Simulation summary

crystal; space group; method; result
tetragonal AlPdMg5; #123; DFT (r2SCAN); "450 nm reflectance 79 %; 550 nm reflectance 75 %; 633 nm reflectance 75 %; 650 nm reflectance 75 %"
orthorhombic C8H16Br4S4Sn; #63; r2SCAN+rVV10; volume per atom 13 Å3/atom